Simulation summary

We ran DFT-LDA on hexagonal B4 Ta1 Zr1 in #191 and found that its unit cell volume is 55.75 Å³, its number of atoms in the cell is 6 and its volume per atom is 9.292 Å³.
When cubic Fe2 Ta1 in #227 is calculated with DFT (PBE) (remark: doubtful), the cell volume (Z = 8) is 317.2 Å³.
When Zr6CdTl in Fm-3m is calculated with r2SCAN meta-GGA, the volume of the unit cell (32 atoms) is 710.1 Å³.
We ran r2SCAN meta-GGA on monoclinic La1 O6 S2 Tl1 in #15 and found that its volume of the unit cell is 689.6 Å³ and its number of atoms in the cell is 40.
We ran revPBE on alpha-V2O5 (remark: it relaxed far from the starting structure) and found that its unit cell volume (Z = 2) is 277.2 Å³.
When LaNi4Sn2 in I4/mcm is calculated with r2SCAN meta-GGA, the volume of the unit cell (Z = 4) is 468.7 Å³ and the volume per atom is 16.74 Å³.
When hexagonal K1 P1 Sn1 in #186 is calculated with r2SCAN meta-GGA, the unit-cell volume is 177.6 Å³, the number of atoms in the cell is 6 and the volume per atom is 29.60 Å³.
When tetragonal C2 Co1 Ni1 in #123 is calculated with AM05, the unit cell volume (Z = 1) is 30.29 Å³.
We ran DFT (PBEsol) on monoclinic B8 Fe1 Mn7 in #8 and found that its cell volume is 257.9 Å³ and its number of formula units Z is 2.
When triclinic Cs8 Cu16 Mo1 Se32 V7 in #1 is calculated with r2SCAN+rVV10, the unit cell volume is 1655 Å³ and the number of atoms in the cell is 64.
We ran MEAM (force field) on cubic Mn in #225 and found that its unit cell volume is 50.07 Å³ and its number of atoms in the cell is 4.
We ran r2SCAN meta-GGA on BaZnO2 in Cmcm and found that its volume of the conventional unit cell is 295.5 Å³ and its number of formula units Z is 4.
When Pt2Ag4Au3 in P-3m1 is calculated with r2SCAN+rVV10, the volume of the unit cell (9 atoms) is 148.1 Å³.
We ran DFT (PBEsol) on tetragonal Fe1 Mn1 Pd2 in #139 (remark: not the ground state; doubtful: it relaxed to a cell whose proportions differ from the given one's by over 8%) and found that its unit cell volume (8 atoms) is 109.6 Å³ and its volume per atom is 13.70 Å³.
We ran GFN1-xTB (tight binding) on rhombohedral Hf1 N4 Si2 in #160 and found that its unit cell volume (hexagonal axes) is 424.8 Å³ and its number of formula units Z is 6.
We ran DFT-LDA on monoclinic Bi1 I1 Mn1 Se2 in #12 and found that its conventional cell volume is 518.5 Å³, its number of formula units Z is 4 and its volume per atom is 25.92 Å³.